compound & space group & theory & result \\
\hline
InGa2AlSb4 & Aem2 & optPBE-vdW & cell volume 1023 Å³; number of formula units Z 4 \\
InBN₂ & R3m & PBE & cell volume (hexagonal axes) 258.0 Å³; number of formula units Z 6 \\
K₃Cu₂FeO₄ & P4₂/n & r2SCAN & cell volume 388.4 Å³; number of formula units Z 2 \\
Sc₈As₄Se₃ & C2/m & r2SCAN+rVV10 & cell volume 633.0 Å³; number of atoms in the cell 30; volume per atom 21.10 Å³ \\
NiCu2Zn & P4/mmm & PET-OMAD-S (machine-learned potential) & cell volume (Z = 1) 45.61 Å³ \\
SrV₂H₆ & Fd3̄m & r2SCAN & cell volume (72 atoms) 705.6 Å³ \\
ordered Mg₀.₄Zn₀.₆S₀.₄Se₀.₆ & R3m & r2SCAN50 & cell volume (hexagonal axes) 676.5 Å³; number of atoms in the cell 30 \\
Ca₂TeBr₂ & C2/m & optB88-vdW & cell volume (Z = 2) 323.2 Å³ \\
Ra₂CeRuO₆ & Fm3̄m & r2SCAN & cell volume 616.4 Å³; number of atoms in the cell 40; volume per atom 15.41 Å³ \\
B2 ZrRu & - & PBEsol & cell volume 33.77 Å³; number of atoms in the cell 2; volume per atom 16.88 Å³ \\
ZrNi₄Sn & F4̄3m & r2SCAN & cell volume (Z = 4) 324.2 Å³; volume per atom 13.51 Å³ \\
Tl₂TeSe₄ & Pmn2₁ & r2SCAN+rVV10 & cell volume (Z = 2) 414.0 Å³; volume per atom 29.57 Å³ \\